1. C11b NbSi2 (space group I4/mmm): DFT-PBEsol net magnetic moment 0.00 μB per atom